| Compound | Symmetry | Theory | Volume of the conventional unit cell (8 atoms) [Å³] |
|---|---|---|---|
| HgZn3Te4 | P-43m | r²SCAN+rVV10 | 237.4 |